First-principles data

Calculations on La₂Sc₂O in P4/mmm with r2SCAN+rVV10 yield a magnetic moment of 0.00 μB per formula unit.
With PBEsol+SOC, we obtain for TaRuFeZn in F4̄3m (remark: other calculations of this phase find no net moment) a magnetic moment of 0.72 μB per formula unit.
Calculations on ScMgAu2 in Fm-3m with r²SCAN yield a magnetic moment of 0.00 μB per formula unit.
With rSCAN, we obtain for W₃VSe₄Te₄ in P3m1 (remark: another spin order may be lower) a magnetic moment of 0.96 μB per formula unit.
With r2SCAN+rVV10, we obtain for In₂Ga₃AlAs₆ in Pc a magnetic moment of 0.00 μB per formula unit.
Calculations on CuBe₂BS₄ in Pmn2₁ with r²SCAN yield a magnetic moment of 0.00 μB per formula unit.
With r²SCAN, we obtain for TiCrIr₆ in P6̄m2 a magnetic moment of 0.00 μB per formula unit.
Calculations on BaSmFe₂O₅ in P4/mmm with GGA-PBEsol (remark: other calculations of this phase find no net moment) yield a magnetic moment of 11.83 μB per formula unit.
With r²SCAN, we obtain for Cu₅Sb₂ in R3̄m a magnetic moment of 0.00 μB per formula unit.
With r2SCAN+U+rVV10, we obtain for krautite MnHAsO₄·H₂O a magnetic moment of 0.00 μB per formula unit.
With LDA+U, we obtain for Cs₂CoCl₄F₂ in I4/mmm (remark: another spin order may be lower) a magnetic moment of 3.20 μB per formula unit.
With GGA-PBEsol, we obtain for RuCoO₃ in R3̄ (remark: doubtful: the smearing may have much effect on the result) a magnetic moment of 0.94 μB per formula unit.
With r²SCAN, we obtain for Zn₂AlO₂(BO₃) in Pbam a magnetic moment of 0.00 μB per formula unit.
Calculations on Nb₄₈InSi₁₅ in P1 with r²SCAN yield a magnetic moment of 0.00 μB per formula unit.
With r2SCAN+rVV10, we obtain for Hg₄Cd₄PoTe₇ in F4̄3m a magnetic moment of 0.00 μB per formula unit.
With GGA-PBE, we obtain for Ti3V3Ge5 in C2/m a magnetic moment of 0.00 μB per formula unit.
Calculations on RaAgO₂Br in Cmcm with r2SCAN+rVV10 yield a magnetic moment of 0.00 μB per formula unit.
Calculations on MgMnN2 in R-3m with r²SCAN yield a magnetic moment of 0.00 μB per formula unit.
Calculations on LaBe₂C₂ in P4/mbm with r²SCAN (remark: the magnetic order is undecided) yield a magnetic moment of 0.44 μB per formula unit.
With r2SCAN+U, we obtain for iron tetrafluoride in Fdd2 a magnetic moment of 0.00 μB per formula unit.
Calculations on FeAuSe2 in Pna21 with r²SCAN yield a magnetic moment of 0.00 μB per formula unit.
With r²SCAN, we obtain for tetragonal dimanganese boride a magnetic moment of 0.07 μB per formula unit.
With r²SCAN, we obtain for Ce2Rh3Bi5 in Cmc21 (remark: the magnetic order is undecided) a magnetic moment of 0.17 μB per formula unit.
With r2SCAN+rVV10, we obtain for Cu₁₆Cd₈Sn₇SiTe₃₂ in I4̄2m a magnetic moment of 0.00 μB per formula unit.
With r2SCAN+rVV10, we obtain for AgNiPS4 in P21/m a magnetic moment of 0.00 μB per formula unit.
With r²SCAN, we obtain for Ruddlesden-Popper Sr₃Mo₂O₇ in I4/mmm a magnetic moment of 0.00 μB per formula unit.
Calculations on RbSrCl3 in Pnma with r²SCAN yield a magnetic moment of 0.00 μB per formula unit.
With r2SCAN+U, we obtain for BaV₄O₈ in C2/m a magnetic moment of 6.00 μB per formula unit.
Calculations on Cs2MoHgF6 in Fm-3m with DFT-LDA (remark: another spin order may be lower) yield a magnetic moment of 2.0 μB per formula unit.
With GGA-PBEsol, we obtain for CoPdNi₄ in P2/m (remark: doubtful: it relaxed to a cell whose proportions differ from the given one's by over 8%; another spin order may be lower) a magnetic moment of 4.81 μB per formula unit.
With r2SCAN+rVV10, we obtain for CaY2BiPo2 in P-3m1 a magnetic moment of 0.00 μB per formula unit.
With r2SCAN+U, we obtain for chromium oxide trifluoride in P4₁ a magnetic moment of 1.0 μB per formula unit.